DFT results

At the r2SCAN level, RbCoOsP$_{2}$ (No. 119) shows a V$_{zz}$ at the Rb nucleus of -4.50 ×10²¹ V/m², a η of the EFG at Rb of 0.00, a modulus of the rubidium nuclear quadrupole coupling e²Qq/h of 14.5 MHz, a highest Rb NQR frequency of 7.26 MHz and a η of the EFG at Co of 0.00.